First-principles data

a-W-Ta-Cu (24 at.% Ta and 12 at.% Cu, balance W)
functional: DFT-r2SCAN
remark: a learned potential made the glass
harmonic heat capacity (100 K): 0.106 J/(g K)
harmonic heat capacity (150 K): 0.126 J/(g K)
harmonic heat capacity (200 K): 0.135 J/(g K)
harmonic heat capacity (250 K): 0.139 J/(g K)
harmonic heat capacity (300 K): 0.142 J/(g K)
harmonic heat capacity (400 K): 0.144 J/(g K)

amorphous Sn78Ga13Zn9 oxide
functional: r²SCAN+rVV10
remark: a learned potential made the glass
harmonic heat capacity (500 K): 0.461 J/(g K)
harmonic heat capacity (600 K): 0.477 J/(g K)

melt-quenched amorphous silicon yttrium aluminum oxide (Y/(Si+Y+Al) = 0.32, Al/(Si+Y+Al) = 0.18)
functional: r²SCAN+rVV10
remark: a learned potential made the glass
harmonic heat capacity (100 K): 0.226 J/(g K)
harmonic heat capacity (150 K): 0.351 J/(g K)
harmonic heat capacity (200 K): 0.453 J/(g K)
harmonic heat capacity (250 K): 0.534 J/(g K)
harmonic heat capacity (300 K): 0.599 J/(g K)
harmonic heat capacity (400 K): 0.693 J/(g K)

amorphous Al39Zn35In26 oxide
functional: r²SCAN+rVV10
remark: a learned potential made the glass
harmonic heat capacity (500 K): 0.605 J/(g K)
harmonic heat capacity (600 K): 0.628 J/(g K)

amorphous Nb51Ta17Ti12Te20 oxide
functional: r²SCAN+rVV10
remark: a learned potential made the glass
harmonic heat capacity (500 K): 0.500 J/(g K)
harmonic heat capacity (600 K): 0.518 J/(g K)

melt-quenched amorphous HfAlZrLaON (19.4 at.% Hf, 10.1 at.% Al, 5.8 at.% Zr, 3.5 at.% La, 42.3 at.% O and 19 at.% N)
functional: r²SCAN+rVV10
remark: a learned potential made the glass
harmonic heat capacity (100 K): 0.130 J/(g K)
harmonic heat capacity (150 K): 0.197 J/(g K)
harmonic heat capacity (200 K): 0.251 J/(g K)
harmonic heat capacity (250 K): 0.292 J/(g K)
harmonic heat capacity (300 K): 0.323 J/(g K)
harmonic heat capacity (400 K): 0.363 J/(g K)

melt-quenched amorphous lanthanum silicon aluminum oxide (Si/(La+Si+Al) = 0.3, Al/(La+Si+Al) = 0.11)
functional: r²SCAN+rVV10
remark: a learned potential made the glass
harmonic heat capacity (100 K): 0.191 J/(g K)
harmonic heat capacity (150 K): 0.271 J/(g K)
harmonic heat capacity (200 K): 0.330 J/(g K)
harmonic heat capacity (250 K): 0.374 J/(g K)
harmonic heat capacity (300 K): 0.408 J/(g K)
harmonic heat capacity (400 K): 0.454 J/(g K)

a-Co-Hf-Zr (20 at.% Hf and 7 at.% Zr, balance Co)
functional: DFT-r2SCAN
remark: a learned potential made the glass
harmonic heat capacity (100 K): 0.183 J/(g K)
harmonic heat capacity (150 K): 0.232 J/(g K)
harmonic heat capacity (200 K): 0.255 J/(g K)
harmonic heat capacity (250 K): 0.267 J/(g K)
harmonic heat capacity (300 K): 0.275 J/(g K)
harmonic heat capacity (400 K): 0.282 J/(g K)

melt-quenched amorphous boron zinc silicon oxide (Zn/(B+Zn+Si) = 0.4, Si/(B+Zn+Si) = 0.18)
functional: r²SCAN+rVV10
remark: a learned potential made the glass
harmonic heat capacity (100 K): 0.266 J/(g K)
harmonic heat capacity (150 K): 0.387 J/(g K)
harmonic heat capacity (200 K): 0.485 J/(g K)
harmonic heat capacity (250 K): 0.568 J/(g K)
harmonic heat capacity (300 K): 0.636 J/(g K)
harmonic heat capacity (400 K): 0.741 J/(g K)

a-Ni-Pt-B-P (31 at.% Pt, 18 at.% B and 7 at.% P, balance Ni)
functional: DFT-r2SCAN
remark: a learned potential made the glass
harmonic heat capacity (500 K): 0.263 J/(g K)
harmonic heat capacity (600 K): 0.267 J/(g K)

melt-quenched amorphous Zr/Ge-doped SnO2 (14 cation % Zr and 6 cation % Ge)
functional: r²SCAN+rVV10
remark: a learned potential made the glass
harmonic heat capacity (500 K): 0.461 J/(g K)
harmonic heat capacity (600 K): 0.477 J/(g K)

melt-quenched amorphous SiSrAlON (20.7 at.% Si, 12.2 at.% Sr, 7.7 at.% Al, 48.2 at.% O and 11.3 at.% N)
functional: r²SCAN+rVV10
remark: a learned potential made the glass
harmonic heat capacity (500 K): 0.739 J/(g K)
harmonic heat capacity (600 K): 0.779 J/(g K)